r²SCAN run on CoNiAl2 (space group P4/mmm) finished: largest local moment = 0.77 μ_B, saturation magnetic polarisation Js = 0.18 T, unsigned degree of spin polarisation at EF = 23 %, energy advantage of parallel spin alignment over the best alternative arrangement = 13 meV per magnetic atom
r²SCAN run on Sr2Nb2O5 (space group Ibam) (remark: the magnetic order is undecided) finished: largest local moment = 0.31 μ_B, saturation magnetic polarisation Js = 0.03 T, unsigned degree of spin polarisation at EF = 46 %, energy advantage of parallel spin alignment over the best alternative arrangement = -1 meV per magnetic atom
HSE06 run on SrLa17Sc6O36 (space group P1) (remark: the magnetic order is undecided) finished: largest local moment = 0.46 μ_B, saturation magnetic polarisation Js = 0.01 T
r²SCAN run on NbMnPd6 (space group P4/mmm) (remark: the magnetic order is undecided) finished: largest local moment = 4.28 μ_B, saturation magnetic polarisation Js = 0.45 T, unsigned degree of spin polarisation at EF = 16 %, energy advantage of parallel spin alignment over the best alternative arrangement = 2 meV per magnetic atom